First-principles data

r2SCAN predicts that ScHfTi2N4 (space group P2/m) has a unit-cell parameter a of 5.346 angstrom, a unit-cell edge length b of 3.096 angstrom, a lattice parameter c of 5.356 angstrom, a volumetric mass density of 7.453 g/cc, an average distance from each atom to its closest neighbor of 2.169 angstrom and a conventional unit cell angle β of 109.4 degrees.
HSE06 predicts that Cu2 Hg1 Te2 (space group #59) (remark: doubtful) has a N(E) within ~0.2 eV of E_F of 0.342 states/eV per atom.
r2SCAN gives C1 P2 Ru2 Sr2 (space group #12) an average volume of strontium atoms by Bader partitioning of 18.2 Å3, an average volume of ruthenium atoms by Bader partitioning of 18.1 Å3, an average volume of carbon atoms by Bader partitioning of 13.8 Å3 and an average volume of phosphorus atoms by Bader partitioning of 23.3 Å3.
r2SCAN predicts that Mn5Si3-type Zr₅Si₃ (temperature: 300 K) (remark: metallic, and in good metals electrons carry most of the heat; the lattice part leaves out scattering by electrons, so may be too high) has an electronic thermal conductivity LσT at 300 K (Wiedemann–Franz) of 19 W/(m K), a phonon thermal conductivity of 14 W/(m K), a κ_L (isotopically pure) of 15 W/(m K), a polycrystalline lattice thermal conductivity (100 nm grain size) of 6.6 W/(m K), a phonon thermal diffusivity of 7.0 mm²/s, a constant-volume volumetric heat capacity ρc_v of 1.95 MJ/(m³ K) and a heat-capacity-weighted anharmonic linewidth-to-frequency ratio in percent of 0.76. When Zr5Si3 (P63/mcm) is measured, the thermal conductivity is 12.1 W/(m K) (293 K).
LDA gives a neutral Cu vacancy (site 1 of 7) in AuCu14Zn (space group Amm2) (48-atom cell, from the pure elements) (remark: doubtful: it includes the strain energy of another functional's geometry) a defect formation enthalpy ΔH_f of 1.82 eV.
LDA predicts that RuPt (space group P-6m2) has a N(E) within ~0.2 eV of E_F of 1.392 states/eV per atom and an avg. Fermi velocity v_F of 3.569 10⁵ m/s.
LDA gives Cd(Zn) (next to 6 Cu and 6 Zn) in Cu4 Zn5 (space group #139) (1-in-15 replacement) a N(E) within ~0.4 eV of E_F of 0.234 states/eV per atom.
r2SCAN gives a (0 1 0)-oriented surface of O8 Rb1 V3 (space group #11) (O (out of VO) termination above V (out of VO), O, O, RbVO₂, O, O and VO, from the bulk band edges) a VBM depth below vacuum of 7.92 eV.
r2SCAN predicts that Mn1 Pb1 Rh2 (space group #225) has a fractional change in magnetic moment per fractional change in volume of 0.25 and a K of 166 GPa.
r²SCAN+rVV10 with HSE06 band edges gives As on Se's site in Tl2HfSe3 (space group P21/m) (site 2e at 0.69 0.25 0.01) a charge-state transition level (-1/0) referenced to the VBM of 0.01 eV.
r²SCAN+rVV10 gives C₁₈H₂₀ (space group #14) an average volume of carbon atoms by Bader partitioning of 9.9 Å3 and an average volume of hydrogen atoms by Bader partitioning of 6.7 Å3.
r2SCAN gives Al2 Ca2 Zn15 (space group #166) an absorption cross section per particle volume (C_abs/V) for a small sphere immersed in water, 400 to 700 nm of 7.6 μm²/μm³ and an absorption cross section per particle volume (C_abs/V) for a small sphere immersed in water, 700 to 1350 nm of 3.3 μm²/μm³.
r²SCAN with HSE06 band edges gives Mg(Dy) in double perovskite Sr₂DyNbO₆ a 0–0 transition energy for electron capture starting from charge state 0 of 3.79 eV, a relaxation energy for electron capture in charge state 0 of 1.35 eV, an avg. phonon energy (e⁻ capture at q = 0) of 50 meV, a Huang–Rhys factor S (lower bound, electron capture, q = 0) of 27.3, a classical CC-diagram barrier to nonradiative electron trapping by a defect of charge 0 of 1.10 eV and a luminescence peak if a centre of charge 0 captures an electron radiatively of 2.44 eV.
r²SCAN + SOC gives electrons in Ga3O3(PO4) (space group R3m) a thermopower S with 1e+18 carriers/cm³ at 600 K of -451 μV/K, a thermopower S with 1e+19 carriers/cm³ at 600 K of -258 μV/K and a thermopower S with 1e+20 carriers/cm³ at 600 K of -96 μV/K.
r2SCAN predicts that Au11 Mg1 (space group #65) has an unscreened plasma energy of the conduction electrons of 7.44 eV, a smallest principal value of unscreened ħω_p of 7.24 eV, a plasmonic FOM (−Re ε/Im ε) at 633 nm of 4.0, a solar absorptance α_s (opaque) of 21 %, a visible light transmittance of a 10 nm film of 58 % and a hyperbolic bandwidth of 0.00 eV.
r²SCAN+rVV10 predicts that SiO2-La2O3-Nb2O5-Al2O3 glass (molar ratio 60.1:16.8:13.3:9.8) (remark: a learned potential made the glass; this method failed its lab check; its conductivities tend to be low) has a κ at 300 K in the Allen-Feldman model of 0.682 W/(m K) and a thermal diffusivity α at 300 K of 0.337 mm²/s.
r²SCAN+U gives a (1 1 0)-oriented surface of F4 Mn1 (space group #88) (2 F termination above half a layer of F, half a layer of F and 2 Mn, from the bulk band edges) a VBM depth below vacuum of 11.29 eV.
HSE12 predicts that P substituting for Mo in MoO3-II (space group P21/m) (25% P) has a calculated energy of the lowest unoccupied state relative to the highest occupied state of 3.035 eV, a net μ_spin per cell of 1 μB and a largest single-site spin moment (m_max) of 0.640 μB.
r2SCAN gives Au1 Ba1 Zn2 (space group #63) a mean atoms-in-molecules (AIM) charge on Ba of 1.23 e, a mean atoms-in-molecules (AIM) charge on Au of -1.14 e and a mean atoms-in-molecules (AIM) charge on Zn of -0.04 e.
PBEsol gives Gd3 In1 O6 (space group #148) a total (electronic + ionic) dielectric constant of 13.5.
r2SCAN predicts that Co6 Hf1 Zr5 (space group #71) has a plasma frequency ω_p of 4.48 eV, a root-mean-square Fermi velocity of 5.03 ×10⁵ m/s, a resistivity–mean free path product (ρλ) of 13.1 ×10⁻¹⁶ Ω m², a ħω_p,min of 4.41 eV, a max. plasma freq. of 4.52 eV and a resistivity–mean free path product along the best axis of 12.8 ×10⁻¹⁶ Ω m².
HSE06+D3(BJ) gives Mo2 Nb1 S8 Ta1 (space group #25) a N(E) within ~0.4 eV of E_F of 0.292 states/eV per atom.
r2SCAN predicts that Fe5 Pd7 (space group #123) has a calculated band-gap energy of 0.00 eV.
r2SCAN predicts that a (3 1 1̄)-oriented surface of Al2 Ca6 O1 (space group #12) has a WF of 2.36 eV.
r2SCAN predicts that Ni6 P4 Sc1 (space group #187) has an unscreened plasma energy of the conduction electrons of 3.31 eV, a smallest principal value of unscreened ħω_p of 3.00 eV, a lowest plasmon energy ħω_pl of 20.33 eV, a solar absorptance α_s (opaque) of 47 %, a visible light transmittance of a 10 nm film of 33 % and a hyperbolic bandwidth of 0.00 eV.
r2SCAN gives S(O) (site 7 of 9) in Lu1 O3 Y1 (space group #8) (1-in-18 replacement) a calculated width of the largest electronic gap close to E_F of 4.043 eV and a calculated energy of the lowest unoccupied state relative to the highest occupied state of 4.043 eV.
r2SCAN predicts that Ge1 Nb2 O5 (space group #47) has a net magnetic moment μ of 0.00 μ_B/atom.
r²SCAN+rVV10 with HSE06 band edges gives Se on In's site in InAsSe3 (space group Cmc21) (in the growth that favours it most) (remark: further charges may be stable) an E_form at the VBM (q = +1) of 0.50 eV, an E_form at the VBM (q = 0) of 1.17 eV and an E_form at the VBM (q = -1) of 1.83 eV.
rSCAN gives Rb2MnBr4 (space group I4/mmm) (remark: not the ground state) a largest single-site spin moment (m_max) of 4.508 μB.
r²SCAN+rVV10 with HSE06 band edges predicts that Cmc21 WP2(010) on I-42d MgSiAs2(100) (remark: this method failed a lab check: a barrier's change between two metals on one substrate) has an n-type SBH of 0.98 eV and a p-type SBH of 0.78 eV.
LC-ωPBE gives F4 Rb2 V1 (space group #139) (ε_biax = +0.5% in the (001) plane) a net magnetic moment μ of 0.00 μ_B/atom.
r2SCAN gives In7 Rh5 (space group #107) a ΔH_f of -0.39 eV per atom.